DFT results

1. Nb4WMo5 (space group P4/mmm): r2SCAN meta-GGA cell volume V 164.9 Å³, number of formula units Z 1
2. ZrRuCoGe (space group P42/mmc, no. 131): MACE-MPA-0 (machine-learned potential) cell volume V 117.7 Å³, number of formula units Z 2
3. Cu2SiTe3 (space group Imm2, no. 44): r2SCAN meta-GGA cell volume V 312.3 Å³, number of atoms in the cell 12
4. YAlO3 (space group R-3c): DFT (PBE) cell volume V (hexagonal axes) 310.8 Å³, number of atoms in the cell 30
5. Pd6AuCu (space group P4/mmm, no. 123): r2SCAN meta-GGA cell volume V (8 atoms) 118.7 Å³
6. MgZn2Te3 (space group P3m1, no. 156): r2SCAN meta-GGA cell volume V (Z = 1) 181.2 Å³
7. La2AuSi3 (space group P-6m2, no. 187): DFT (PBEsol) cell volume V (Z = 1) 131.3 Å³
8. RbSmSe2 (space group R-3m, no. 166): DFT (PBE) cell volume V (hexagonal axes) 389.0 Å³, number of formula units Z 3
9. MnPtCu2 (space group I4/mmm, no. 139): r2SCAN meta-GGA cell volume V 105.8 Å³, number of atoms in the cell 8
10. Ta3Pd6Hg2 (space group Immm, no. 71): r2SCAN+rVV10 cell volume V (Z = 2) 360.4 Å³
11. InGa4PAs4 (space group R3m): PET-MAD-S 1.6 (machine-learned potential) cell volume V (hexagonal axes) 701.6 Å³, number of formula units Z 3
12. D023 ZrAl3 (space group I4/mmm, no. 139): r2SCAN meta-GGA cell volume V (16 atoms) 276.0 Å³
13. Hg5Mg2Te7 (space group R-3m, no. 166): r2SCAN meta-GGA cell volume V (hexagonal axes, 42 atoms) 1172 Å³
14. Ba2FeH6 (space group Fm-3m): revTPSS cell volume V (Z = 4) 473.8 Å³
15. Ge4S4SeTe3 (space group R3m): PET-MAD-S 1.6 (machine-learned potential) cell volume V (hexagonal axes) 872.1 Å³, number of formula units Z 3
16. K4BiPO5 (space group Amm2): rev-vdW-DF2 cell volume V (22 atoms) 471.8 Å³
17. ThPb (space group I41/amd, no. 141): r2SCAN meta-GGA cell volume V (Z = 4) 246.3 Å³
18. TaW2C2 (space group R-3m, no. 166): r2SCAN meta-GGA cell volume V (hexagonal axes, 15 atoms) 178.7 Å³
19. LiCuMg10Zn16Te27 (space group R3m, no. 160): r2SCAN meta-GGA cell volume V (hexagonal axes) 4925 Å³, number of formula units Z 3, volume per atom 29.85 Å³
20. Pd8Bi2Sb (space group C2/m, no. 12): r2SCAN meta-GGA cell volume V 385.0 Å³, number of formula units Z 2
21. YAgTe2 (space group P2/m): PET-OMat-S+D3(BJ) (machine-learned potential) cell volume V 240.1 Å³, number of atoms in the cell 8
22. CoNi7Si2 (space group I4/mmm): r2SCAN meta-GGA (remark: not the ground state) cell volume V (Z = 2) 230.8 Å³, volume per atom 11.54 Å³
23. MoRu4Co3 (space group Cmm2, no. 35): PET-OMat-S (machine-learned potential) cell volume V 205.2 Å³, number of formula units Z 2, volume per atom 12.83 Å³
24. Na2AgSb (space group Cmcm, no. 63): DFT-LDA cell volume V 384.2 Å³, number of formula units Z 4
25. ordered Si0.875Ge0.125 (space group P-43m, no. 215): DFT (PBE) cell volume V (8 atoms) 167.1 Å³
26. ordered Si0.875Sn0.125 (space group I-42m, no. 121): DFT (PBEsol) cell volume V 344.6 Å³, number of atoms in the cell 16
27. Hf2Ti2NbN5 (space group Imm2, no. 44): DFT (PBEsol) cell volume V 209.1 Å³, number of formula units Z 2
28. PbHg2Te3 (space group P-3m1): DFT (PBEsol) cell volume V (6 atoms) 173.7 Å³
29. Ti3Co3GeSi2 (space group P-62m, no. 189): MACE-MPA-0 (machine-learned potential) cell volume V (9 atoms) 119.5 Å³
30. shandite-type Ni3Pb2Se2 (space group R-3m): MACE-MPA-0 (machine-learned potential) cell volume V (hexagonal axes) 406.9 Å³, number of formula units Z 3, volume per atom 19.38 Å³
31. Se3S5 (space group P1, no. 1): rev-vdW-DF2 cell volume V (8 atoms) 205.1 Å³
32. CaPtF6 (space group R-3, no. 148): r2SCAN meta-GGA cell volume V (hexagonal axes, Z = 3) 351.6 Å³, volume per atom 14.65 Å³